Calculated properties

Q: What does r2SCAN+rVV10 give for cubic BAs (110)/orthorhombic SrSnO3 (001)?
A: The interface separation energy is 2.61 J/m², the smallest cross-interface atomic separation is 1.41 angstrom and the interfacial dipole energy is 1.08 eV.

Task: estimate the r²SCAN result for SnAuPdLa (P-3m1).
Answer: compression modulus 87 GPa

Q: What does r2SCAN+rVV10 give for PdSe2 (Cmce)?
A: The average Bader charge of Pd is 0.30 e and the average Bader charge of Se is -0.15 e.

Task: estimate the r²SCAN result for PaRh3H (Pm-3m).
Answer: ε2 at 3 eV excluding the intraband (Drude) term 21 and ε2 at 5 eV excluding the intraband (Drude) term 18